DFT-r2SCAN gives C15 LaRu2 (Fd-3m) a cell volume (24 atoms) of 454.6 Å³.
DFT-r2SCAN gives Ca3AgSi3 (C2/m) a unit cell volume of 631.7 Å³, a number of formula units Z of 4 and a volume per atom of 22.56 Å³.
DFT-r2SCAN predicts that ThIrSb (P-62m) has a unit cell volume (Z = 3) of 209.2 Å³.
DFT-r2SCAN predicts that NaYZrSbBr (I4/mmm) has a volume of the unit cell (Z = 4) of 532.0 Å³.
DFT-r2SCAN gives orthorhombic IrSi a conventional cell volume of 113.0 Å³, a number of atoms in the cell of 8 and a volume per atom of 14.12 Å³.
DFT-r2SCAN predicts that ThIr2Ge2 (P4/nmm) has a unit cell volume (10 atoms) of 183.5 Å³.
rev-vdW-DF2 gives Zr3PtS6Se2 (P3m1) a volume of the unit cell (Z = 1) of 271.5 Å³.
DFT-PBEsol gives VGa (Cmcm) a volume of the conventional unit cell of 109.7 Å³ and a number of atoms in the cell of 8.
BEEF-vdW gives Cu2CdSnSe2Te2 (Fmm2) a unit-cell volume (32 atoms) of 929.4 Å³.
DFT-r2SCAN predicts that Rh3Al4 (R-3m) has a volume of the conventional unit cell (hexagonal axes, 21 atoms) of 306.8 Å³ and a volume per atom of 14.61 Å³.
PET-OMat-S (machine-learned potential) gives BaOsN3 (Pmc21) a cell volume V of 197.2 Å³ and a number of formula units Z of 2.
DFT-r2SCAN predicts that NaCl-type LaSb has a conventional cell volume (Z = 4) of 282.7 Å³ and a volume per atom of 35.34 Å³.